Simulation summary

formula & space group & method & transport spin polarization [%] \\
\hline
Rb$_{3}$Ce$_{2}$MgS$_{6}$ & C2/m, #12 & r²SCAN+rVV10 & 100 \\
Na$_{4}$Np$_{3}$TaN$_{8}$ & R$\bar{3}$m, #166 & r2SCAN meta-GGA & 100 \\
RbFePuS$_{3}$ & P2$_{1}$/m, #11 & r²SCAN+rVV10 & 100 \\